Compound & Space group & Case & Method & Remark & Result \\
\hline
SnCuPd2 & No. 123 & - & LDA & - & average DOS within approximately ±0.2 eV of the Fermi level 0.411 states/eV per atom; mean Fermi velocity ⟨vF⟩ 6.666 10⁵ m/s \\
A15 V3Sn & Pm-3n & -1.5% uniaxial strain along [110], other dimensions held & r2SCAN & - & average DOS within approximately ±0.2 eV of the Fermi level 1.395 states/eV per atom; strain energy 2.580 meV per atom; σ_uniaxial (tensile > 0) -3.434 GPa \\
InZrLu2 & No. 123 & at the lattice parameters of Sc2ZrIn & optB88-vdW & - & average DOS within approximately ±0.2 eV of the Fermi level 0.954 states/eV per atom \\
La4AsSe3 & No. 166 & at the lattice parameters of La4AsTe3 & PBEsol & doubtful: the k-mesh, or the interpolation on it, may be too coarse & average DOS within approximately ±0.2 eV of the Fermi level 0.564 states/eV per atom \\